Calculated properties

La3Pd2Au intermetallic (R-3c)
functional: r²SCAN
absorption of a small sphere in water (400 to 700 nm): 25 μm²/μm³
absorption of a small sphere in water (700 to 1350 nm): 5.3 μm²/μm³

CsZn2BO3Cl2 (R32), -1% biaxial strain in the (0001) plane
functional: G0W0+BSE
binding energy of the lowest direct exciton: 1.071 eV
energy of the lowest bright exciton: 6.176 eV
refractive index at 589 nm with excitons: 1.602